interface between Pt(001) and C54-type TiSi<sub>2</sub>(111); r2SCAN+rVV10 (remark: this method failed its lab check); ideal work of separation (W<sub>sep</sub>): 4.68 J/m^2; work of adhesion (capped at twice the metal surface energy): 4.68 J/m^2; contact angle θ: 29 °
Pmn21 WTe2(001) on F-43m BeS(110); r2SCAN+rVV10 (remark: this method failed a lab check: work of separation); separation work: 0.235 J/m^2